DFT results

* Cd3Zn5 in Pmm2: PET-MAD-S 1.6 (machine-learned potential) unit-cell volume 137.1 Å³, number of formula units Z 1